{"compound": "monoclinic GaInZr4", "space_group": "C2/m", "method": "HSE", "lowest optical phonon at the zone centre (negative if imaginary) [cm⁻¹]": 61.01}